First-principles data

[r²SCAN] BaZn2Sn2O7 [I4/mmm, tetragonal]: Ba RMS displacement per axis at 298 K = 0.082 Å, Zn RMS displacement per axis at 298 K = 0.083 Å, Sn RMS displacement per axis at 298 K = 0.056 Å, O RMS displacement per axis at 298 K = 0.090 Å
[r2SCAN+rVV10] MgS(100)/hexagonal BN(0001): ideal work of separation (W_sep) = 0.317 J m⁻², shortest nearest-neighbour distance across the interface = 3.49 Å, interfacial dipole shift = 0.236 eV
[r2SCAN+rVV10] NaLiHg2Cl6 [R-3, rhombohedral]: ΔE_hull = 30 meV per atom, atomisation energy per atom = 2.54 eV/atom, volumetric mass density = 4.58 g/cm3, formation energy with SOC = -1.329 eV/atom
[r2SCAN+rVV10] Sr8Ag2P [C2/m]: plasma energy = 1.51 eV, rms band velocity at the Fermi level = 2.61 ×10⁵ m/s, resistivity–mean free path product (ρλ) = 61.7 ×10⁻¹⁶ Ω m², lowest plasma frequency ω_p = 1.21 eV, largest principal value of ω_p = 1.74 eV, resistivity scaling figure of merit ρλ for the best axis = 52.1 ×10⁻¹⁶ Ω m²
[r2SCAN+rVV10] C36H36N2O3Zn [C2, monoclinic]: hole effective mass along a direction 2° from [10−1] = 8.4 mₑ, hole effective mass along a direction 17° from [101] = 19 mₑ, b-axis hole effective mass = 39 mₑ
[r²SCAN] ZrZn7 [P4/mmm, tetragonal]: mean Bader basin volume V_Bader of Zr = 15.2 Å^3, mean Bader basin volume V_Bader of Zn = 15.2 Å^3
[r²SCAN] ScTiAs [P4/nmm, tetragonal]: largest magnetic moment from the spin density integrated over an atomic sphere = 0.38 μ_B
[LDA] VMoSiGe3 [Cm] (remark: doubtful: it includes the strain energy of another functional's geometry): E_f = -0.29 eV/atom
[r2SCAN+rVV10] CsCuPaS4 [P21/m, monoclinic]: volume = 24.2 Å³ per atom
[PET-OMAD-S (machine-learned potential)] MgAg2Sn [P4/mmm]: volume = 18.9 Å³ per atom
[SevenNet-0 (machine-learned potential)] Be3HgZn3Se7 [R3m, rhombohedral]: volume = 21.8 Å³ per atom
[HSE06] Ta6W5Al [C2/m, monoclinic], Zr substituting for W (ZrW) (site 3 of 3), sublattice concentration 1/10: N(E) within ~0.4 eV of E_F = 0.591 states/eV per atom